Ag2 Cr2 O6 Pd1 (C2/m) was studied in r2SCAN+U shifted to the HSE06 gap, where its calculated E_onset − E_g equals 0.52 eV, its direct absorption onset at α = 10 μm⁻¹ equals 3.05 eV, its 589 nm absorption coefficient due to k-conserving transitions equals 0.00 per μm and its η_max of an ideal 0.5 μm thick solar cell (direct transitions only) equals 5.6 %.

Pb3 S4 Sr1 (Cmmm) was studied in r2SCAN+rVV10 shifted to the HSE06 gap, where its calculated E_onset − E_g equals 0.26 eV, its direct absorption onset at α = 10 μm⁻¹ equals 2.35 eV, its 589 nm absorption coefficient due to k-conserving transitions equals 6.2 per μm and its η_max of an ideal 0.5 μm thick solar cell (direct transitions only) equals 26.9 %.

Within r2SCAN+rVV10 shifted to the HSE06 gap, Au1 Br5 Cs2 (I4mm) is found to have a calculated E_onset − E_g of 0.24 eV, a direct absorption onset at α = 10 μm⁻¹ of 1.76 eV, a 589 nm absorption coefficient due to k-conserving transitions of 42 per μm and a η_max of an ideal 0.5 μm thick solar cell (direct transitions only) of 23.1 %.

Within r2SCAN+rVV10 shifted to the HSE06 gap, Br3 In1 Pb1 (P21/m) is found to have a calculated E_onset − E_g of 0.05 eV, a direct absorption onset at α = 10 μm⁻¹ of 3.40 eV, a 589 nm absorption coefficient due to k-conserving transitions of 0.00 per μm and a η_max of an ideal 0.5 μm thick solar cell (direct transitions only) of 7.5 %.

Br3 I1 Nb1 (Immm) was studied in r2SCAN+rVV10 shifted to the HSE06 gap, where its calculated E_onset − E_g equals 0.02 eV, its direct absorption onset at α = 10 μm⁻¹ equals 2.24 eV, its 589 nm absorption coefficient due to k-conserving transitions equals 4.0 per μm and its η_max of an ideal 0.5 μm thick solar cell (direct transitions only) equals 25.6 %.

Within r2SCAN shifted to the HSE06 gap+SOC, Ba2 Ca1 Po3 (P-3m1) is found to have a calculated E_onset − E_g of 0.59 eV, a direct absorption onset at α = 10 μm⁻¹ of 2.13 eV, a 589 nm absorption coefficient due to k-conserving transitions of 9.7 per μm and a η_max of an ideal 0.5 μm thick solar cell (direct transitions only) of 15.9 %.

Within r2SCAN shifted to the HSE06 gap, Bi1 O6 Sc1 W1 (P-31c) is found to have a calculated E_onset − E_g of 0.71 eV, a direct absorption onset at α = 10 μm⁻¹ of 3.76 eV, a 589 nm absorption coefficient due to k-conserving transitions of 0.00 per μm and a η_max of an ideal 0.5 μm thick solar cell (direct transitions only) of 2.0 %.

Rb4MgAs2 (R-3m) was studied in r2SCAN+rVV10 shifted to the HSE06 gap, where its calculated E_onset − E_g equals 0.54 eV, its direct absorption onset at α = 10 μm⁻¹ equals 2.23 eV, its 589 nm absorption coefficient due to k-conserving transitions equals 8.7 per μm and its η_max of an ideal 0.5 μm thick solar cell (direct transitions only) equals 17.6 %.